Calculated properties

We ran DFT-r2SCAN on GePd2Rh (space group #69) and found that its unscreened plasma frequency is 3.44 eV, its root-mean-square Fermi velocity is 3.38 ×10⁵ m/s, its bulk resistivity × electron mean free path is 15.2 ×10⁻¹⁶ Ω m², its ωp,min is 3.21 eV, its ħω_p (max) is 3.58 eV and its resistivity × MFP along the best axis is 13.7 ×10⁻¹⁶ Ω m².
We ran DFT-r2SCAN on ScMgAu2Al2 (space group P-3m1) and found that its unscreened plasma frequency is 5.49 eV, its root-mean-square Fermi velocity is 7.43 ×10⁵ m/s, its bulk resistivity × electron mean free path is 13.1 ×10⁻¹⁶ Ω m², its ωp,min is 4.89 eV, its ħω_p (max) is 6.52 eV and its resistivity × MFP along the best axis is 9.93 ×10⁻¹⁶ Ω m².
When Ga2SrY2 (space group #127) is calculated with DFT-r2SCAN, the unscreened plasma frequency is 2.22 eV, the root-mean-square Fermi velocity is 3.18 ×10⁵ m/s, the bulk resistivity × electron mean free path is 34.6 ×10⁻¹⁶ Ω m², the ωp,min is 1.27 eV, the ħω_p (max) is 3.40 eV and the resistivity × MFP along the best axis is 16.3 ×10⁻¹⁶ Ω m².
When Au4GeInSb2 (space group #69) is calculated with DFT-r2SCAN, the unscreened plasma frequency is 8.39 eV, the root-mean-square Fermi velocity is 10.9 ×10⁵ m/s, the bulk resistivity × electron mean free path is 8.58 ×10⁻¹⁶ Ω m², the ωp,min is 8.06 eV, the ħω_p (max) is 8.57 eV and the resistivity × MFP along the best axis is 8.27 ×10⁻¹⁶ Ω m².
When Al2Pd9Sn (space group #123) is calculated with DFT-r2SCAN, the unscreened plasma frequency is 4.10 eV, the root-mean-square Fermi velocity is 3.64 ×10⁵ m/s, the bulk resistivity × electron mean free path is 12.4 ×10⁻¹⁶ Ω m², the ωp,min is 3.82 eV, the ħω_p (max) is 4.23 eV and the resistivity × MFP along the best axis is 12.2 ×10⁻¹⁶ Ω m².
When BiIn5Sn (space group #123) is calculated with DFT-r2SCAN, the unscreened plasma frequency is 7.19 eV, the root-mean-square Fermi velocity is 11.5 ×10⁵ m/s, the bulk resistivity × electron mean free path is 11.5 ×10⁻¹⁶ Ω m², the ωp,min is 7.06 eV, the ħω_p (max) is 7.44 eV and the resistivity × MFP along the best axis is 10.9 ×10⁻¹⁶ Ω m².
We ran DFT-r2SCAN on HfMnRh4Zn2 (space group #123) and found that its unscreened plasma frequency is 3.16 eV, its root-mean-square Fermi velocity is 3.44 ×10⁵ m/s, its bulk resistivity × electron mean free path is 18.0 ×10⁻¹⁶ Ω m², its ωp,min is 2.96 eV, its ħω_p (max) is 3.25 eV and its resistivity × MFP along the best axis is 16.7 ×10⁻¹⁶ Ω m².
We ran DFT-r2SCAN on Rh2Sn2Sr (space group #139) and found that its unscreened plasma frequency is 3.88 eV, its root-mean-square Fermi velocity is 6.36 ×10⁵ m/s, its bulk resistivity × electron mean free path is 21.8 ×10⁻¹⁶ Ω m², its ωp,min is 3.43 eV, its ħω_p (max) is 4.64 eV and its resistivity × MFP along the best axis is 18.1 ×10⁻¹⁶ Ω m².
When ZrRhSn (space group P-62m) is calculated with DFT-r2SCAN, the unscreened plasma frequency is 2.68 eV, the root-mean-square Fermi velocity is 4.93 ×10⁵ m/s, the bulk resistivity × electron mean free path is 34.7 ×10⁻¹⁶ Ω m², the ωp,min is 0.94 eV, the ħω_p (max) is 4.44 eV and the resistivity × MFP along the best axis is 12.8 ×10⁻¹⁶ Ω m².
When CaNi2Sb2 (space group #139) is calculated with DFT-r2SCAN, the unscreened plasma frequency is 4.84 eV, the root-mean-square Fermi velocity is 6.39 ×10⁵ m/s, the bulk resistivity × electron mean free path is 13.8 ×10⁻¹⁶ Ω m², the ωp,min is 4.41 eV, the ħω_p (max) is 5.60 eV and the resistivity × MFP along the best axis is 11.3 ×10⁻¹⁶ Ω m².
We ran DFT-r2SCAN on As4Ca2Cu3 (space group #72) and found that its unscreened plasma frequency is 2.98 eV, its root-mean-square Fermi velocity is 5.41 ×10⁵ m/s, its bulk resistivity × electron mean free path is 31.2 ×10⁻¹⁶ Ω m², its ωp,min is 2.93 eV, its ħω_p (max) is 3.04 eV and its resistivity × MFP along the best axis is 29.2 ×10⁻¹⁶ Ω m².
We ran DFT-r2SCAN on Fe3Al2B2 (space group P2/m) and found that its unscreened plasma frequency is 1.79 eV, its root-mean-square Fermi velocity is 1.80 ×10⁵ m/s, its bulk resistivity × electron mean free path is 29.8 ×10⁻¹⁶ Ω m², its ωp,min is 1.27 eV, its ħω_p (max) is 2.09 eV and its resistivity × MFP along the best axis is 22.6 ×10⁻¹⁶ Ω m².
We ran DFT-r2SCAN on CrGeMn3 (space group #8) and found that its unscreened plasma frequency is 2.24 eV, its root-mean-square Fermi velocity is 2.02 ×10⁵ m/s, its bulk resistivity × electron mean free path is 21.9 ×10⁻¹⁶ Ω m², its ωp,min is 1.87 eV, its ħω_p (max) is 2.50 eV and its resistivity × MFP along the best axis is 15.9 ×10⁻¹⁶ Ω m².
When CuPt2Se4 (space group #10) is calculated with DFT-r2SCAN, the unscreened plasma frequency is 0.38 eV, the root-mean-square Fermi velocity is 2.24 ×10⁵ m/s, the bulk resistivity × electron mean free path is 848 ×10⁻¹⁶ Ω m², the ωp,min is 0.33 eV, the ħω_p (max) is 0.41 eV and the resistivity × MFP along the best axis is 665 ×10⁻¹⁶ Ω m².
We ran DFT-r2SCAN on Ir2Ni2P3Y2 (space group #119) and found that its unscreened plasma frequency is 2.76 eV, its root-mean-square Fermi velocity is 3.22 ×10⁵ m/s, its bulk resistivity × electron mean free path is 24.3 ×10⁻¹⁶ Ω m², its ωp,min is 1.47 eV, its ħω_p (max) is 3.21 eV and its resistivity × MFP along the best axis is 19.2 ×10⁻¹⁶ Ω m².
We ran DFT-r2SCAN on Ca4Zn (space group #114) and found that its unscreened plasma frequency is 3.11 eV, its root-mean-square Fermi velocity is 4.25 ×10⁵ m/s, its bulk resistivity × electron mean free path is 23.7 ×10⁻¹⁶ Ω m², its ωp,min is 3.08 eV, its ħω_p (max) is 3.19 eV and its resistivity × MFP along the best axis is 23.4 ×10⁻¹⁶ Ω m².
We ran DFT-r2SCAN on AgHf2Ti (space group #123) and found that its unscreened plasma frequency is 3.14 eV, its root-mean-square Fermi velocity is 3.08 ×10⁵ m/s, its bulk resistivity × electron mean free path is 16.8 ×10⁻¹⁶ Ω m², its ωp,min is 2.51 eV, its ħω_p (max) is 3.41 eV and its resistivity × MFP along the best axis is 14.5 ×10⁻¹⁶ Ω m².
We ran DFT-r2SCAN on Cr6BC3 (space group Amm2) and found that its unscreened plasma frequency is 2.59 eV, its root-mean-square Fermi velocity is 2.14 ×10⁵ m/s, its bulk resistivity × electron mean free path is 16.4 ×10⁻¹⁶ Ω m², its ωp,min is 1.17 eV, its ħω_p (max) is 3.40 eV and its resistivity × MFP along the best axis is 9.80 ×10⁻¹⁶ Ω m².
When Ru4SiTi3 (space group #166) is calculated with DFT-r2SCAN, the unscreened plasma frequency is 0.62 eV, the root-mean-square Fermi velocity is 2.14 ×10⁵ m/s, the bulk resistivity × electron mean free path is 300 ×10⁻¹⁶ Ω m², the ωp,min is 0.59 eV, the ħω_p (max) is 0.63 eV and the resistivity × MFP along the best axis is 286 ×10⁻¹⁶ Ω m².
We ran r²SCAN+rVV10 on BiIn2IrLa (space group #123) and found that its unscreened plasma frequency is 3.85 eV, its root-mean-square Fermi velocity is 5.23 ×10⁵ m/s, its bulk resistivity × electron mean free path is 19.3 ×10⁻¹⁶ Ω m², its ωp,min is 3.71 eV, its ħω_p (max) is 3.91 eV and its resistivity × MFP along the best axis is 18.6 ×10⁻¹⁶ Ω m².
When TbV4Fe8 (space group I4/mmm) is calculated with DFT-r2SCAN, the unscreened plasma frequency is 2.41 eV, the root-mean-square Fermi velocity is 2.41 ×10⁵ m/s, the bulk resistivity × electron mean free path is 22.4 ×10⁻¹⁶ Ω m², the ωp,min is 2.23 eV, the ħω_p (max) is 2.75 eV and the resistivity × MFP along the best axis is 18.3 ×10⁻¹⁶ Ω m².
We ran DFT-r2SCAN on CaCuLaRh (space group #38) and found that its unscreened plasma frequency is 3.58 eV, its root-mean-square Fermi velocity is 4.66 ×10⁵ m/s, its bulk resistivity × electron mean free path is 18.6 ×10⁻¹⁶ Ω m², its ωp,min is 2.78 eV, its ħω_p (max) is 4.32 eV and its resistivity × MFP along the best axis is 14.0 ×10⁻¹⁶ Ω m².
We ran DFT-r2SCAN on tau-MnAl (space group P4/mmm) and found that its unscreened plasma frequency is 4.15 eV, its root-mean-square Fermi velocity is 5.04 ×10⁵ m/s, its bulk resistivity × electron mean free path is 15.2 ×10⁻¹⁶ Ω m², its ωp,min is 3.32 eV, its ħω_p (max) is 5.44 eV and its resistivity × MFP along the best axis is 9.35 ×10⁻¹⁶ Ω m².
We ran DFT-r2SCAN on IrO6PdRh (space group #163) and found that its unscreened plasma frequency is 1.35 eV, its root-mean-square Fermi velocity is 1.95 ×10⁵ m/s, its bulk resistivity × electron mean free path is 57.6 ×10⁻¹⁶ Ω m², its ωp,min is 1.26 eV, its ħω_p (max) is 1.52 eV and its resistivity × MFP along the best axis is 50.3 ×10⁻¹⁶ Ω m².
We ran DFT-r2SCAN on B2 ScMg (space group Pm-3m) and found that its unscreened plasma frequency is 4.06 eV, its root-mean-square Fermi velocity is 3.79 ×10⁵ m/s and its bulk resistivity × electron mean free path is 12.9 ×10⁻¹⁶ Ω m².
When MgPt5Sb (space group #123) is calculated with DFT-r2SCAN, the unscreened plasma frequency is 4.43 eV, the root-mean-square Fermi velocity is 5.42 ×10⁵ m/s, the bulk resistivity × electron mean free path is 16.0 ×10⁻¹⁶ Ω m², the ωp,min is 4.43 eV, the ħω_p (max) is 4.44 eV and the resistivity × MFP along the best axis is 15.2 ×10⁻¹⁶ Ω m².
When S8Ti5 (space group #12) is calculated with DFT-r2SCAN, the unscreened plasma frequency is 1.58 eV, the root-mean-square Fermi velocity is 2.23 ×10⁵ m/s, the bulk resistivity × electron mean free path is 46.7 ×10⁻¹⁶ Ω m², the ωp,min is 1.04 eV, the ħω_p (max) is 2.15 eV and the resistivity × MFP along the best axis is 26.8 ×10⁻¹⁶ Ω m².
When N2PaSbU (space group #107) is calculated with DFT-r2SCAN, the unscreened plasma frequency is 0.45 eV, the root-mean-square Fermi velocity is 1.31 ×10⁵ m/s, the bulk resistivity × electron mean free path is 366 ×10⁻¹⁶ Ω m², the ωp,min is 0.24 eV, the ħω_p (max) is 0.52 eV and the resistivity × MFP along the best axis is 279 ×10⁻¹⁶ Ω m².
When Ca4PdZn3 (space group #25) is calculated with DFT-r2SCAN, the unscreened plasma frequency is 3.94 eV, the root-mean-square Fermi velocity is 4.76 ×10⁵ m/s, the bulk resistivity × electron mean free path is 16.8 ×10⁻¹⁶ Ω m², the ωp,min is 3.07 eV, the ħω_p (max) is 4.66 eV and the resistivity × MFP along the best axis is 12.4 ×10⁻¹⁶ Ω m².
We ran DFT-r2SCAN on NbRu2Sc (space group #225) and found that its unscreened plasma frequency is 2.83 eV, its root-mean-square Fermi velocity is 6.35 ×10⁵ m/s and its bulk resistivity × electron mean free path is 40.4 ×10⁻¹⁶ Ω m².
When Ag5Al4Ga2 (space group #12) is calculated with DFT-r2SCAN, the unscreened plasma frequency is 5.05 eV, the root-mean-square Fermi velocity is 7.75 ×10⁵ m/s, the bulk resistivity × electron mean free path is 16.2 ×10⁻¹⁶ Ω m², the ωp,min is 4.52 eV, the ħω_p (max) is 5.31 eV and the resistivity × MFP along the best axis is 14.4 ×10⁻¹⁶ Ω m².
We ran DFT-r2SCAN on GeRh3Zr2 (space group #194) and found that its unscreened plasma frequency is 3.35 eV, its root-mean-square Fermi velocity is 3.47 ×10⁵ m/s, its bulk resistivity × electron mean free path is 16.3 ×10⁻¹⁶ Ω m², its ωp,min is 2.75 eV, its ħω_p (max) is 4.32 eV and its resistivity × MFP along the best axis is 10.3 ×10⁻¹⁶ Ω m².